Simulation summary

When SnS on InSe is calculated with HSE06 with r2SCAN's spin-orbit shift, the calculated bandgap of InSe is 2.39 eV and the calculated bandgap of SnS is 2.13 eV. We ran HSE06 with r2SCAN's spin-orbit shift on 1L-hafnium disulfide/1L-zirconium trisulfide and found that its calculated bandgap of ZrS₃ is 2.013 eV and its calculated bandgap of HfS₂ is 2.007 eV. When 1L-platinum ditelluride/1L-molybdenum diselenide is calculated with HSE06 with r2SCAN's spin-orbit shift, the calculated bandgap of MoSe₂ is 1.79 eV and the calculated bandgap of PtTe₂ is 0.646 eV. We ran HSE06 with r2SCAN's spin-orbit shift on 1L-tin diselenide/1L-mercuric iodide and found that its calculated bandgap of HgI₂ is 2.56 eV and its calculated bandgap of SnSe₂ is 1.45 eV. We ran HSE06 with r2SCAN's spin-orbit shift on MoSe2 on PbI2 and found that its calculated bandgap of PbI₂ is 2.54 eV and its calculated bandgap of MoSe₂ is 1.79 eV.